Calculated properties

Gd3InO6 (Cmc21) was studied in r2SCAN and HSE06, where its ν of the strongest IR band equals 272 cm^-1, its maximum IR mode intensity equals 1793 km/mol, its infrared intensity sum equals 7678 km/mol and its maximum polar-mode LO frequency ωLO equals 646 cm^-1.
Within r2SCAN+U and HSE06, LiCoPO4 (lithium cobalt phosphate) (C2/c) is found to have a ν of the strongest IR band of 929 cm^-1, a maximum IR mode intensity of 1112 km/mol, an infrared intensity sum of 4675 km/mol and a maximum polar-mode LO frequency ωLO of 1166 cm^-1.
Within DFT-r2SCAN, Ca6PtO8 (Fm-3m) is found to have a ν of the strongest IR band of 342 cm^-1, a maximum IR mode intensity of 5060 km/mol, an infrared intensity sum of 8886 km/mol and a maximum polar-mode LO frequency ωLO of 582 cm^-1.
Within DFT-r2SCAN, Bi2MgPdO6 (P21/c) is found to have a ν of the strongest IR band of 321 cm^-1, a maximum IR mode intensity of 902 km/mol, an infrared intensity sum of 8822 km/mol and a maximum polar-mode LO frequency ωLO of 619 cm^-1.
Within r2SCAN and HSE06, Zn2MnPd2O8 (C2/m) is found to have a ν of the strongest IR band of 485 cm^-1, a maximum IR mode intensity of 2265 km/mol, an infrared intensity sum of 8733 km/mol and a maximum polar-mode LO frequency ωLO of 710 cm^-1.
ZnGa2TeO6 (C2/c) was studied in DFT-r2SCAN, where its ν of the strongest IR band equals 354 cm^-1, its maximum IR mode intensity equals 1783 km/mol, its infrared intensity sum equals 7590 km/mol and its maximum polar-mode LO frequency ωLO equals 787 cm^-1.
InS (indium monosulfide) (R-3m) was studied in r2SCAN+rVV10 and r2SCAN, where its ν of the strongest IR band equals 255 cm^-1, its maximum IR mode intensity equals 467 km/mol, its infrared intensity sum equals 528 km/mol and its maximum polar-mode LO frequency ωLO equals 316 cm^-1.
Within DFT-r2SCAN, ZnGa4As4S (R3m) is found to have a ν of the strongest IR band of 273 cm^-1, a maximum IR mode intensity of 854 km/mol, an infrared intensity sum of 2308 km/mol and a maximum polar-mode LO frequency ωLO of 360 cm^-1.
monoclinic aluminum niobate was studied in DFT-r2SCAN, where its ν of the strongest IR band equals 500 cm^-1, its maximum IR mode intensity equals 1704 km/mol, its infrared intensity sum equals 7347 km/mol and its maximum polar-mode LO frequency ωLO equals 1041 cm^-1.
Within DFT-r2SCAN, BiGa3(BO3)4 (R32) is found to have a ν of the strongest IR band of 1222 cm^-1, a maximum IR mode intensity of 4954 km/mol, an infrared intensity sum of 18598 km/mol and a maximum polar-mode LO frequency ωLO of 1428 cm^-1.
CaLaCrTiO6 (Pc) was studied in r2SCAN+U and HSE06, where its ν of the strongest IR band equals 349 cm^-1, its maximum IR mode intensity equals 1602 km/mol, its infrared intensity sum equals 13570 km/mol and its maximum polar-mode LO frequency ωLO equals 766 cm^-1.
Within DFT-r2SCAN, NH4BePO4 (ammonium beryllium phosphate) (Pna21) is found to have a ν of the strongest IR band of 3171 cm^-1, a maximum IR mode intensity of 1493 km/mol, an infrared intensity sum of 9562 km/mol and a maximum polar-mode LO frequency ωLO of 3437 cm^-1.
titanium dioxide-II (Pbcn) was studied in DFT-r2SCAN, where its ν of the strongest IR band equals 201 cm^-1, its maximum IR mode intensity equals 1576 km/mol, its infrared intensity sum equals 6824 km/mol and its maximum polar-mode LO frequency ωLO equals 850 cm^-1.
Cd5SeS4 (R3m) was studied in r2SCAN+rVV10 and r2SCAN, where its ν of the strongest IR band equals 232 cm^-1, its maximum IR mode intensity equals 1402 km/mol, its infrared intensity sum equals 2588 km/mol and its maximum polar-mode LO frequency ωLO equals 299 cm^-1.
Within DFT-r2SCAN, Ba4OF6 (P42/nmc) is found to have a ν of the strongest IR band of 176 cm^-1, a maximum IR mode intensity of 673 km/mol, an infrared intensity sum of 3140 km/mol and a maximum polar-mode LO frequency ωLO of 401 cm^-1.
Within DFT-r2SCAN, Ba2CePtO6 (Fm-3m) is found to have a ν of the strongest IR band of 547 cm^-1, a maximum IR mode intensity of 8243 km/mol, an infrared intensity sum of 11088 km/mol and a maximum polar-mode LO frequency ωLO of 683 cm^-1.
Ca6AlN5 (P63/mcm) was studied in DFT-r2SCAN, where its ν of the strongest IR band equals 351 cm^-1, its maximum IR mode intensity equals 2888 km/mol, its infrared intensity sum equals 10060 km/mol and its maximum polar-mode LO frequency ωLO equals 829 cm^-1.
Within r2SCAN+U and HSE06, sarcopside-type Co3(PO4)2 (P21/c) is found to have a ν of the strongest IR band of 1045 cm^-1, a maximum IR mode intensity of 1724 km/mol, an infrared intensity sum of 8158 km/mol and a maximum polar-mode LO frequency ωLO of 1151 cm^-1.
Within r2SCAN+rVV10 and r2SCAN, LaBiSe3 (P21/m) is found to have a ν of the strongest IR band of 84 cm^-1, a maximum IR mode intensity of 437 km/mol, an infrared intensity sum of 2232 km/mol and a maximum polar-mode LO frequency ωLO of 223 cm^-1.
CaCu2F8 (I422) was studied in DFT-r2SCAN, where its ν of the strongest IR band equals 660 cm^-1, its maximum IR mode intensity equals 552 km/mol, its infrared intensity sum equals 2060 km/mol and its maximum polar-mode LO frequency ωLO equals 709 cm^-1.
Ca2Ag3AsO6 (C2/m) was studied in DFT-r2SCAN, where its ν of the strongest IR band equals 543 cm^-1, its maximum IR mode intensity equals 2546 km/mol, its infrared intensity sum equals 7032 km/mol and its maximum polar-mode LO frequency ωLO equals 682 cm^-1.
LaFeIrO6 (P312) was studied in r2SCAN+U and HSE06, where its ν of the strongest IR band equals 439 cm^-1, its maximum IR mode intensity equals 4671 km/mol, its infrared intensity sum equals 13457 km/mol and its maximum polar-mode LO frequency ωLO equals 724 cm^-1.
Cs2Li3I5 (C2/m) was studied in r2SCAN+rVV10 and r2SCAN, where its ν of the strongest IR band equals 281 cm^-1, its maximum IR mode intensity equals 321 km/mol, its infrared intensity sum equals 1765 km/mol and its maximum polar-mode LO frequency ωLO equals 334 cm^-1.
Within r2SCAN and HSE06, Ba2MnSe2F2 (P-4m2) is found to have a ν of the strongest IR band of 205 cm^-1, a maximum IR mode intensity of 490 km/mol, an infrared intensity sum of 1778 km/mol and a maximum polar-mode LO frequency ωLO of 355 cm^-1.